PrAsO4 in I41/a was studied in r2SCAN shifted to the HSE06 gap (remark: 4f levels left out), where its photon energy at which the direct absorption coefficient reaches 1 μm⁻¹ equals 6.27 eV, its theoretical onset energy in excess of the band gap Eg equals 0.04 eV, its photon energy at which the direct absorption coefficient reaches 10 μm⁻¹ equals 6.65 eV, its absorption coefficient at 589 nm from direct transitions equals 0.00 per μm and its limiting efficiency of a 0.5-micrometre-thick solar cell based on the direct absorption spectrum equals 0.0 %. Within DFT-r2SCAN, TaNb2O6 in P42/mnm is found to have a pressure coefficient of the highest-frequency mode of 5.3 cm-1/GPa, a γi of the highest-frequency mode of 1.55, a lowest Grüneisen parameter among modes from 50 cm-1 upward of -11.7 and a volumetric elastic modulus of 245 GPa. Within DFT-r2SCAN, monoclinic CuW2P3 in No. 12 is found to have a resistivity × MFP, worst axis of 29.3 ×10⁻¹⁶ Ω m². triclinic C22H12N2O2S in No. 2 (under 1.5 GPa pressure) was studied in HSE06+D3(BJ), where its theoretical VBM–CBM gap equals 1.33 eV. Within HSE06+SOC, holes in ScOF in P21/c is found to have a thermoelectric power at 300 K and a carrier density of 1e+18 cm⁻³ of 754 μV K⁻¹, a thermoelectric power at 300 K and a carrier density of 1e+19 cm⁻³ of 555 μV K⁻¹, a thermoelectric power at 300 K and a carrier density of 1e+20 cm⁻³ of 358 μV K⁻¹ and a thermoelectric power at 300 K and a carrier density of 1e+21 cm⁻³ of 166 μV K⁻¹. Ba4PtSi3 in Pmm2 was studied in DFT-r2SCAN, where its wavelength of the dip in reflectivity equals 480 nm and its reflectance at the dip minimum equals 39 %. Within r2SCAN+rVV10, cubic antimony in No. 217 is found to have a shear modulus μ of 4 GPa and a Young's modulus E of 10 GPa. In the lab, Sb (R-3m) shows a Young's modulus of 77.911 GPa (wire). In the lab, Sb (trigonal, R-3m) shows a shear modulus of 20 GPa. Within DFT-r2SCAN, the (001) tetragonal V4SrCs2O12 surface in No. 123 (a half-occupied layer of Cs2Sr termination above 4 O) is found to have a surface energy per unit area of 0.34 J m-2.